Calculated properties

formula  symmetry  theory  bulk modulus B0 [GPa]  observed
Nb₇Ru₆B₈  Immm  r2SCAN  267  -
Ni2PtZn4  I4/mmm  r2SCAN  149  -
hexagonal close-packed Os  -  r2SCAN  431  bulk modulus = 390 GPa (polycrystal, pressure derivative fixed at 4, hydrostatic-equivalent angle 54.7 deg, radial X-ray diffraction)
C₂₀H₂₈Cl₂O₄  P2₁/c  rVV10  13  -
Cs₄Mn₃Cl₁₀  I4/mmm  r²SCAN+U+rVV10  30  -
La₅Te₄  I4/m  r2SCAN  47  -
Ca₃AlP₃  Pnma  r2SCAN  55  -
HfNbNiP  P2₁/m  r2SCAN  198  -
Sc₂MgPd₄Al  R3̄m  r2SCAN  125  -
Ba2Pd6SnSb  C2/m  r2SCAN  68  -
ZrAu4  I4/m  PET-OMAD-S (machine-learned potential)  152  -
Mg₅Ag₄In  P4/mmm  r2SCAN  63  -